With r2SCAN+SOC, we obtain for conduction electrons in fergusonite TmNbO$_4$ a max. power factor/τ (T = 300 K) of 18 ×10¹⁰ W/(m K² s), a max. power factor/τ (T = 600 K) of 36 ×10¹⁰ W/(m K² s) and a max. power factor/τ (T = 900 K) of 40 ×10¹⁰ W/(m K² s).

With r2SCAN+rVV10, we obtain for BaSiTe$_3$ (No. 2) a formation enthalpy of -0.88 eV per atom.

With r2SCAN, we obtain for LiHgAsO4 (I-4) a ρ of 5.59 g/cc, an energy relative to competing phases of 39 meV/atom and an E$_{coh}$ of 3.67 eV per atom.

With HSE06, we obtain for Li2Ga2Se3S (C2) a theoretical lowest direct bandgap of 3.39 eV and a theoretical band gap with SOC of 3.33 eV.

With r2SCAN+SOC, we obtain for conduction electrons in NbO(PO$_4$) (No. 33) a S (900 K, doping 1e+18 cm⁻³) of -737 μV/K, a S (900 K, doping 1e+19 cm⁻³) of -539 μV/K, a S (900 K, doping 1e+20 cm⁻³) of -339 μV/K and a S (900 K, doping 1e+21 cm⁻³) of -131 μV/K.

Calculations on TiTc2O6 (Pbcn) (no spin) with r2SCAN+U yield a volume of 10.3 Å^3/atom.

With r2SCAN+D3(BJ), we obtain for beta-KrF$_2$ (No. 136) a volume of 19.8 Å^3/atom.

Calculations on BaNi$_2$(AsO$_4$)$_2$ (No. 148) (at 600 K) with r2SCAN+U yield a lattice thermal conductivity along the a axis of 2.4 W/m-K, a b-direction phonon thermal conductivity k$_{ph}$ of 2.4 W/m-K and a phonon thermal conductivity parallel to c of 1.1 W/m-K.

With r2SCAN+U, we obtain for Sr$_2$MnMoO$_6$ (No. 87) an average manganese spin moment with its induced spin polarisation included of 4 μB and an average molybdenum spin moment with its induced spin polarisation included of 1 μB.

With r2SCAN+rVV10 shifted to the HSE06 gap, we obtain for Cs$_2$NpO$_2$Cl$_4$ (No. 12) a direct absorption edge (α = 1 μm⁻¹) of 4.55 eV, a theoretical energy difference ΔE (absorption onset minus band gap) of 1.12 eV, a direct absorption edge (α = 10 μm⁻¹) of 4.64 eV, an α$_{dir}$(589 nm) of 0.00 per μm and an ideal solar conversion efficiency of a 0.5 micron thick PV cell without phonon-assisted absorption of 0.0 %.

With a hydrogen-like model (on r2SCAN's band mass), we obtain for a Sn-for-Al substitution ($\mathrm{Sn_{Al}}$) in Ga$_3$AlP$_4$ (No. 215) (remark: a hydrogen-like estimate) a HSE06 donor ionization energy of 0.04 eV and a HSE06 energy separation between the deepest defect level and the nearest band edge of 0.04 eV.

Calculations on La$_2$SSeH$_2$ (No. 164) (on the lattice of Y2SSeH2) with GW (G0W0@HSE06) yield a theoretical lowest direct bandgap of 3.575 eV.